Computed values

tetragonal Co-Pd-Pt compound Co5PdPt2 (I4/mmm, #139) by DFT-r2SCAN => unit cell volume 203.2 Å³, number of formula units Z 2
hexagonal Co2Ge by PET-MAD-S 1.6 (machine-learned potential) => unit cell volume (6 atoms) 66.83 Å³
trigonal Ta2CH (P3m1, #156) by DFT-r2SCAN => unit cell volume (4 atoms) 43.56 Å³, volume per atom 10.89 Å³
monoclinic Ag3Au3H4F2 (Cm, #8) by DFT-r2SCAN => unit cell volume (24 atoms) 331.9 Å³
rhombohedral LaCoO3 by DFT-HSE06 => unit cell volume (hexagonal axes, Z = 6) 326.4 Å³
rhombohedral CdMg3SSe3 (R3m, #160) by DFT (LDA) => unit cell volume (hexagonal axes, 24 atoms) 599.1 Å³
α-ThSi2-type LaSi2 by DFT-r2SCAN => unit cell volume 262.3 Å³, number of atoms in the cell 12, volume per atom 21.86 Å³
Ge5Se4Te (I4/mmm) by DFT (LDA) => unit cell volume 439.8 Å³, number of formula units Z 2, volume per atom 21.99 Å³